compound; symmetry; method; result
Cd2In2O5; R3m, No. 160; MACE-MPA-0 (machine-learned potential); "volume of the unit cell (hexagonal axes, Z = 3) 414.2 Å³; volume per atom 15.34 Å³"
Cu6Sn; P21/m, No. 11; r2SCAN; unit cell volume (Z = 6) 560.7 Å³
YPdZn; P-62m, No. 189; r2SCAN; "volume of the unit cell 175.9 Å³; number of formula units Z 3"
ordered YAs0.75P0.25; Pm-3m, No. 221; LDA; "unit-cell volume 181.8 Å³; number of atoms in the cell 8"
TiSi2C3; I-4m2, No. 119; LDA; unit cell volume (Z = 2) 131.9 Å³
PdNi3GeSi3; Pm; PBE; "unit cell volume 106.7 Å³; number of formula units Z 1"
InSeH; P1, No. 1; r²SCAN+D3(BJ); volume of the conventional unit cell (6 atoms) 148.1 Å³
stibioclaudetite (SbAsO3); -; rev-vdW-DF2; "cell volume 323.6 Å³; number of formula units Z 4"
Zr3In2Al; P4/mmm, No. 123; HISS; "volume of the unit cell 125.3 Å³; number of formula units Z 1"
ZnO; P42/mnm; PET-OMAD-S (machine-learned potential); "unit cell volume (Z = 4) 98.79 Å³; volume per atom 12.35 Å³"
Ga3AlPSb3; Cm; sX-LDA; "conventional cell volume 411.4 Å³; number of formula units Z 2"
Mg(BF4)2; I4/m, No. 87; r2SCAN; "volume of the conventional unit cell (88 atoms) 1296 Å³; volume per atom 14.73 Å³"
ordered Cd0.6Hg0.4Te; R3m, No. 160; Stillinger-Weber (force field); "cell volume V (hexagonal axes, 30 atoms) 1016 Å³; volume per atom 33.87 Å³"
Cr4SiSb2; I4/mcm; PBE; volume of the unit cell (Z = 4) 438.2 Å³
C14H16N2O3S; Pc, No. 7; r²SCAN+rVV10; "unit cell volume 675.4 Å³; number of atoms in the cell 72"
Ta2NbWC2; P3m1; PBEsol; "unit cell volume (6 atoms) 79.85 Å³; volume per atom 13.31 Å³"
HfS2; P21/c; PBE; "conventional cell volume 242.5 Å³; number of formula units Z 4"
Y(SeO4)Cl; C2/m, No. 12; r2SCAN; "unit cell volume (28 atoms) 447.4 Å³; volume per atom 15.98 Å³"
CdCuO2; I-42d, No. 122; MACE-MPA-0 (machine-learned potential); "unit cell volume (Z = 4) 226.6 Å³; volume per atom 14.16 Å³"
In3AlP4; P-4m2, No. 115; GFN1-xTB (tight binding); "volume of the unit cell 200.6 Å³; number of formula units Z 1; volume per atom 25.08 Å³"
Ti2MoCN2; I4mm; r2SCAN; "unit cell volume 118.6 Å³; number of formula units Z 2"
K2Li2HfSe4; C2/m, No. 12; WC; "unit cell volume (Z = 2) 426.7 Å³; volume per atom 23.71 Å³"
Lu3O4Br; P4/mmm, No. 123; MACE-MPA-0 (machine-learned potential); volume of the unit cell (Z = 1) 128.0 Å³
HfNbInC; P-3m1; optB88-vdW; "cell volume 134.4 Å³; number of atoms in the cell 8"